First-principles data

B2AsBi (space group R3m, no. 160), +2% uniaxial deformation along [11-20], cell otherwise fixed | HSE | calculated band gap: 0.6 eV
LaNCl3 (space group P-1, no. 2) | r2SCAN+rVV10 | E above hull: 105 meV/atom | energy of cohesion: 4.79 eV atom⁻¹ | calculated density: 2.97 g cm⁻³
Cu3Al2(SeO3)6 (space group P2_1/c, no. 14) | r²SCAN | hole eff. mass (b direction): 26 m_0 | mh* normal to the bc plane: 34 m_0
Ni7GeP2 (space group I4/mmm, no. 139) | r²SCAN | mean Bader charge on nickel atoms: 0.09 e | mean Bader charge on germanium atoms: 0.14 e | mean Bader charge on phosphorus atoms: -0.37 e
Ti3Fe2Ag (space group P4/mmm) | r²SCAN | 450 nm reflectance: 50 % | 550 nm reflectance: 49 % | 633 nm reflectance: 56 % | 650 nm reflectance: 58 %
Sc-Rh-Pt-Al compound ScRhPtAl (space group F-43m, no. 216) | r²SCAN | real part of the dielectric function at 633 nm: -3.6 | imaginary relative permittivity (2nk) at 633 nm: 9.8
ZrSnS3 (zirconium tin sulfide) (space group Pnma, no. 62), tin on the zirconium site | r2SCAN+rVV10 with HSE06 band edges | free-to-bound emission linewidth at 300 K (hole capture in charge state -1): 0.34 eV
YAlO3 (space group Pnma), (010) surface | r²SCAN | r2SCAN molecular adsorption energy of H2: -0.26 eV
Ca2SeBr2 (space group P-3m1) | r2SCAN+rVV10 | density of states effective mass for electrons: 1.6 m_0 | electron effective density of states (Nc) at 300 K: 4.9e+19 cm^-3 | CB1–CB2 separation: 1.59 eV | hole effective mass: 1.5 m_0 | density-of-states mass md* for holes: 3.2 m_0 | effective valence band density of states (300 K): 1.4e+20 cm^-3
AgSbF6 (silver hexafluoroantimonate(V)) (space group P4_2/mcm, no. 132) | r²SCAN | electron eff. mass (ab plane): 0.54 m_0 | electron effective mass along the c axis: 0.53 m_0
Pd-Ag-Hg compound Pd4Ag2Hg (space group Immm, no. 71) | DFT-LDA | calculated band gap: 0.0 eV
orthorhombic barium disilicide (space group Pnma, no. 62) | r2SCAN + SOC (remark: The undoped crystal's own electrons and holes change the coefficient by 10 μV/K or more up to 10¹⁸ per cm³ at 900 K, and the second set's often at heavier doping and lower temperature too. Those values hang on the gap, and on giving electrons and holes the same relaxation time. r2SCAN usually makes a gap too narrow. HSE06 gives these bands a gap of 1.28 eV) | intrinsic Seebeck coefficient at 600 K: -37 uV/K | intrinsic Seebeck coefficient at 900 K: -108 uV/K
WMoS4 (space group P-3m1), at 600 K | r2SCAN+rVV10 | lattice thermal conductivity along the a axis within a single 100 nm grain: 32 W m-1 K-1 | b-axis lattice thermal conductivity of a single 100 nm grain: 32 W m-1 K-1 | grain-interior phonon thermal conductivity parallel to c at 100 nm grain size: 0.32 W m-1 K-1
Rb2MnTe2 (rubidium manganese telluride) (space group Ibam, no. 72) | r2SCAN+rVV10 shifted to the HSE06 gap | direct absorption edge (α = 1 μm⁻¹): 3.30 eV | calculated E_onset − Eg: 0.14 eV | direct absorption edge (α = 10 μm⁻¹): 3.35 eV | α at 589 nm (direct transitions only): 0.00 per μm | ideal PCE at 0.5 μm absorber thickness (direct transitions only): 2.2 %
MgPtTeO6 (space group P42nm) | r²SCAN | density of states effective mass for electrons: 0.60 m_0 | electron effective density of states (Nc) at 300 K: 1.2e+19 cm^-3 | CB1–CB2 separation: 0.32 eV | hole effective mass: 4.1 m_0 | density-of-states mass md* for holes: 4.3 m_0 | effective valence band density of states (300 K): 2.2e+20 cm^-3
Tl3Cu3Ta2S8 (thallium copper tantalum sulfide) (space group C2, no. 5), sulfur vacancy, 4c site at fractional coordinates (0.17, 1.0, 0.93), growth optimized for forming this defect | r2SCAN+rVV10 with HSE06 band edges (remark: further charges may be stable) | formation energy at the VBM for charge state -4: 13.02 eV
Zn2OS (space group I-42d, no. 122), nitrogen replacing oxygen, Δμ at the growth limit of lowest defect ΔHf | r2SCAN with HSE06 band edges | formation energy with the Fermi level at midgap: 1.90 eV
Ac2CuPdO6 (actinium copper palladium oxide) (space group P2_1/c, no. 14) | r2SCAN+U | E above hull: 0.0 meV/atom | calculated density: 9.26 g cm⁻³ | formation energy per atom including spin-orbit coupling: -2.303 eV atom⁻¹
PbPo (space group Fm-3m), holes | r2SCAN + SOC (remark: The undoped crystal's own electrons and holes change the coefficient by 10 μV/K or more up to 10¹⁹ per cm³ at 300 K, up to 10²⁰ at 600 K and up to 10²⁰ at 900 K, and the second set's often at heavier doping and lower temperature too. Those values hang on the overlap, and on giving electrons and holes the same relaxation time. r2SCAN can close a real gap. HSE06 gives these bands no gap) | maximum PF/τ at 300 K: 51 ×10¹⁰ W/(m K² s) | maximum PF/τ at 600 K: 120 ×10¹⁰ W/(m K² s) | maximum PF/τ at 900 K: 160 ×10¹⁰ W/(m K² s)
Ir2O3 (space group Pn-3m) | r²SCAN | calculated density: 13.23 g cm⁻³ | energy relative to competing phases: 330 meV/atom | energy of cohesion: 5.08 eV atom⁻¹
w-aluminum nitride, beryllium-magnesium pair (Be_Al–Mg_Al) | HSE | net magnetic moment of the defect with charge 0: 2 Bohr magnetons | net magnetic moment of the defect with charge -1: 1 Bohr magnetons | net magnetic moment of the defect with charge -2: 0 Bohr magnetons
In2Al5P3As4 (space group R3m), at 3 GPa | GGA-PBEsol | mean atomic volume: 22 Å³/atom
Mo5C2 (space group C2/c) | r²SCAN | N(EF): 0.60 per eV per atom
ScSbSe3 (space group P2_1/m, no. 11), fluorine replacing selenium, Wyckoff site 2e at 0.09, 0.25, 0.83, growth conditions giving the lowest defect formation energy | r2SCAN+rVV10 with HSE06 band edges | formation energy at the VBM for charge state +1: 0.85 eV | formation energy at the VBM for charge state 0: 1.28 eV | formation energy at the VBM for charge state -1: 2.31 eV
Y4PTe2Se (space group P2/m, no. 10) | r2SCAN+rVV10 | N(EF): 0.37 per eV per atom
Mg3V2O8 (magnesium orthovanadate) (space group R-3m, no. 166), 600 K | r²SCAN | cubic force at classical thermal amplitudes (% of harmonic): 21 | percentage contribution of four-phonon processes to the scattering of heat-carrying phonons: 10 | tunnelling contribution as a percentage of thermal conductivity: 16
Ba5HfN4F2 (space group Amm2, no. 38) | HSE | calculated lowest direct bandgap: 1.78 eV | calculated electronic band gap Eg with SOC included: 1.74 eV | calculated minimum direct band gap with spin-orbit coupling: 1.76 eV
KSbSeTe (space group R3m) | HSE | mean atomic volume: 32 Å³/atom
MoxW1−xTe2 (x = 0.5)/InSe heterobilayer | r2SCAN+rVV10 with HSE06 band edges | CBM of the top layer relative to the bottom layer: 0.390 eV
Li3Sc(BO3)2 (space group P2_1/c, no. 14) | r²SCAN | elastic shear modulus: 53.9 GPa | Young modulus: 137 GPa | Poisson's ratio σ: 0.27 | calculated density: 2.65 g cm⁻³ | bulk modulus of elasticity: 98.1 GPa | Ranganathan–Ostoja-Starzewski anisotropy index: 0.61
Sr3SnGe2F18 (space group Immm, no. 71) | GGA-PBEsol | SrSnF6–SrGeF6 mixing energy (Fm-3m endmembers as reference): 4.000 meV/atom
MgFeAlO4 (space group P4122) | r2SCAN+U | density of states effective mass for electrons: 8.2 m_0 | electron effective density of states (Nc) at 300 K: 5.9e+20 cm^-3 | spacing of the two lowest conduction bands in the spin channel of the CBM: 0.08 eV | hole effective mass: 6.6 m_0 | density-of-states mass md* for holes: 12 m_0 | effective valence band density of states (300 K): 1.1e+21 cm^-3